First-principles data

CoTeI (space group Pmmn), sheet, 2 layers by PBEsol+DMFT → Sommerfeld coefficient γ 3.414 mJ/(mol K²)